When IrNbCa in P4/nmm is calculated with DFT (r2SCAN), the elastic constant C11 is 172 GPa, the elastic constant C12 is 83.0 GPa, the elastic constant C13 is 59.9 GPa, the elastic constant C33 is 94.7 GPa, the elastic constant C44 is 28.7 GPa and the elastic constant C66 is 45.8 GPa.
When chalcopyrite CdGeP2 (bands: hse06, direction: fastest, kelvin: 300, field: 100, length: 50, height: 0.08) is calculated with ensemble Monte Carlo (on r2SCAN's valleys corrected by HSE06, with an input set by hand) (remark: with an input chosen by hand), the electron peak velocity v_peak is 0.54 10⁷ cm/s, the electric field to reach 90% of the maximum electron drift velocity is 27 kV/cm, the (v_peak − v_d(2E_peak))/v_peak for electrons is 5 %, the electron drift velocity v_d at E = 100 kV/cm is 0.53 10⁷ cm/s, the average carrier energy for electrons under a 100 kV/cm applied field is 0.188 eV and the mean electron velocity over the first 50 nm of travel (E = 100 kV/cm) is 0.64 10⁷ cm/s.